Computed values

Within PET-OMat-S (machine-learned potential), monoclinic WO3 (space group P21/c) (remark: doubtful) is found to have a cell volume (Z = 8) of 458.9 Å³.

Mg2WO5 (space group Cmcm, no. 63) was studied in r²SCAN, where its cell volume (Z = 4) equals 383.0 Å³.

GeH3F (space group Cmc21) was studied in r2SCAN+rVV10, where its unit cell volume equals 256.6 Å³, its number of formula units Z equals 4 and its volume per atom equals 12.83 Å³.

Within PET-OMAD-S (machine-learned potential), Sr2Pt2GaAl (space group Ibam, no. 72) is found to have a conventional cell volume (24 atoms) of 544.0 Å³.

ordered W1.5Mo0.5Ru (space group P4/mmm, no. 123) was studied in TM, where its cell volume V (6 atoms) equals 91.15 Å³ and its volume per atom equals 15.19 Å³.

Within r²SCAN, Ge15TcTe8Se8 (space group P1, no. 1) is found to have a unit cell volume (32 atoms) of 820.5 Å³.

Within LDA, fluorite cadmium(II) fluoride is found to have a cell volume (Z = 4) of 152.3 Å³.

Within r²SCAN, Cs2HfBrCl4I (space group I4mm) is found to have a unit cell volume (18 atoms) of 636.5 Å³.

Within MACE-MPA-0+D3(BJ) (machine-learned potential), Bi2OS2 (space group P4/nmm, no. 129) is found to have a cell volume (Z = 2) of 215.3 Å³.

Within r2SCAN+U, MgFe2(PO4)2 (space group P1, no. 1) is found to have a unit-cell volume (Z = 1) of 148.6 Å³.

Zn2SeTe (space group P3m1) was studied in GGA-PBE, where its conventional cell volume equals 106.2 Å³, its number of formula units Z equals 1 and its volume per atom equals 26.56 Å³.

CsRbSnF6 (space group P312, no. 149) was studied in PBEsol+D3(BJ) (remark: doubtful: it relaxed to a cell whose proportions differ from the given one's by over 8%), where its cell volume V equals 182.1 Å³ and its number of atoms in the cell equals 9.

ZrSnS4 (space group P2/m) was studied in PET-OMat-S+D3(BJ) (machine-learned potential), where its cell volume (6 atoms) equals 133.9 Å³ and its volume per atom equals 22.31 Å³.

Within AM05, Ca2PdZn2 (space group C2/m, no. 12) is found to have a unit cell volume (10 atoms) of 212.3 Å³ and a volume per atom of 21.23 Å³.

Within PBE+U, AgMnZrO4 (space group Imma, no. 74) is found to have a conventional cell volume (Z = 4) of 377.7 Å³ and a volume per atom of 13.49 Å³.

Within PET-OMat-S (machine-learned potential), K4Cu2PSb (space group Amm2) is found to have a cell volume V of 482.5 Å³ and a number of formula units Z of 2.

Within PBE+D3, LiSbS2 (space group R-3m) is found to have a volume of the unit cell (hexagonal axes, Z = 3) of 240.3 Å³ and a volume per atom of 20.03 Å³.

SrCaBi3 (space group C2/c, no. 15) was studied in BEEF-vdW, where its unit cell volume equals 715.3 Å³ and its number of atoms in the cell equals 20.

MgZn5O6 (space group P3m1, no. 156) was studied in GGA-PBE, where its cell volume (Z = 1) equals 148.4 Å³ and its volume per atom equals 12.37 Å³.

InGaAlN3 (space group Cmc21) was studied in LDA, where its cell volume equals 289.8 Å³ and its number of atoms in the cell equals 24.

Sr7CrTa4V4O24 (space group Cmm2, no. 35) was studied in HSE06, where its unit cell volume equals 997.6 Å³ and its number of formula units Z equals 2.

SnSi5C6 (space group P-4m2, no. 115) was studied in GFN1-xTB (tight binding), where its unit cell volume equals 139.1 Å³ and its number of formula units Z equals 1.

Al2SbAs (space group P-4m2) was studied in LAK, where its unit cell volume equals 108.1 Å³ and its number of formula units Z equals 1.

Within r²SCAN, Zn4SSe2Te (space group Pmm2) is found to have a unit cell volume of 186.2 Å³, a number of formula units Z of 1 and a volume per atom of 23.28 Å³.

LaCuO(BO3) (space group P-6, no. 174) was studied in r²SCAN, where its unit cell volume (7 atoms) equals 82.53 Å³.

Co2IrPt2 (space group R-3m) was studied in r²SCAN, where its unit cell volume (hexagonal axes) equals 204.0 Å³, its number of formula units Z equals 3 and its volume per atom equals 13.60 Å³.

MnP-type tungsten phosphide was studied in r²SCAN, where its volume of the unit cell (Z = 4) equals 116.4 Å³.

Within MACE-MPA-0 (machine-learned potential), molybdenum dioxide (space group Fm-3m, no. 225) is found to have a volume of the conventional unit cell of 128.6 Å³, a number of atoms in the cell of 12 and a volume per atom of 10.72 Å³.

theta-Fe4Al13 (space group C2/m) was studied in r²SCAN, where its unit cell volume equals 1437 Å³, its number of formula units Z equals 6 and its volume per atom equals 14.09 Å³.

AgCuIn2 (space group P3m1) was studied in r²SCAN, where its unit-cell volume (Z = 1) equals 79.10 Å³.

La2ScSi2 (space group Immm, no. 71) was studied in r²SCAN, where its volume of the unit cell equals 257.8 Å³ and its number of formula units Z equals 2.

LiGeBO4 (space group I-4, no. 82) was studied in r2SCAN+U, where its conventional cell volume (Z = 2) equals 139.7 Å³ and its volume per atom equals 9.980 Å³.